Compound	Functional	Contact angle θ [degrees]	Film–substrate separation [Å]
CuZn(110)–TaN(001) (rock salt type) interface	r2SCAN+rVV10	68.6	2.08